Calculated properties

Sr2MgGe2O7 (P-421m), Ge 3d core level, reference: germanium, in space group 227 | r2SCAN | VBM-referenced binding energy (BE): 28.00 eV | ΔBE: -1.36 eV | initial-state shift: -2.76 eV | final-state contribution to the core-level shift: 1.40 eV
orthorhombic CaZrO3 (Pnma), Zr 3d5/2 core level | HSE06 | VBM-referenced binding energy (BE): 177.35 eV
WIn2O4 (P-3m1), W 4f core level, reference: tungsten, in space group 229 | r2SCAN | VBM-referenced binding energy (BE): 33.56 eV | ΔBE: 2.16 eV | initial-state shift: 0.70 eV | final-state contribution to the core-level shift: 1.46 eV
ordered Ba0.875Sr0.125TiO3 (I4mm), Ti 2p core level, reference: titanium, in space group 194 | r2SCAN | VBM-referenced binding energy (BE): 455.50 eV | ΔBE: 1.70 eV | initial-state shift: -0.02 eV | final-state contribution to the core-level shift: 1.72 eV
wurtzite-stannite CdCu2GeS4 (Pmn2_1), Cu 2p3/2 core level | HSE06 | VBM-referenced binding energy (BE): 929.46 eV
Sc3AlO6 (R-3), Sc 2p core level, reference: scandium, in space group 194 | r2SCAN | VBM-referenced binding energy (BE): 398.35 eV | ΔBE: 0.05 eV | initial-state shift: -2.70 eV | final-state contribution to the core-level shift: 2.75 eV
ilmenite TiNiO3, Ni 2p3/2 core level | r2SCAN+U | VBM-referenced binding energy (BE): 856.11 eV
PtSeS (P3m1), Se 3d core level, reference: 2H-NbSe2, in space group 194 | r2SCAN | VBM-referenced binding energy (BE): 54.43 eV | ΔBE: 1.33 eV | initial-state shift: 1.32 eV | final-state contribution to the core-level shift: 0.01 eV
ordered In0.25Ga0.75N (Cm), N 1s core level, reference: TiN, in space group 225 | r2SCAN | VBM-referenced binding energy (BE): 395.65 eV | ΔBE: -1.52 eV | initial-state shift: -2.18 eV | final-state contribution to the core-level shift: 0.66 eV
HfSe3 (P2_1/m), Se 3d core level, reference: 2H-NbSe2, in space group 194 | r2SCAN | VBM-referenced binding energy (BE): 53.78 eV | ΔBE: 0.68 eV | initial-state shift: 0.15 eV | final-state contribution to the core-level shift: 0.53 eV
ordered Sb2Se2.25S0.75 (P-1), S 2p3/2 core level | HSE06 | VBM-referenced binding energy (BE): 160.42 eV
IrNiLaO6 (P312), Ir 4f7/2 core level | r2SCAN+U | VBM-referenced binding energy (BE): 62.71 eV
Mn4Y8Ba5O21 (I4/m), O 1s core level | r2SCAN+U | VBM-referenced binding energy (BE): 529.19 eV
BaZr4(PO4)6 (R-3), Ba 3d5/2 core level | HSE06 | VBM-referenced binding energy (BE): 773.59 eV
grattarolaite (Fe3O7P) (R3m), O 1s core level, reference: IrO2, in space group 136 | r2SCAN | VBM-referenced binding energy (BE): 528.96 eV | ΔBE: -1.04 eV | initial-state shift: -2.55 eV | final-state contribution to the core-level shift: 1.51 eV
Cu2CdSiSe2S2 (C2), Se 3d5/2 core level | HSE06 | VBM-referenced binding energy (BE): 53.23 eV